Within r2SCAN meta-GGA, the (Sc_Al + Mg_Al) complex in AlN is found to have a lowest energy found relative to the nearest pair (charge -1, 4.37 Å apart) of -0.02 eV.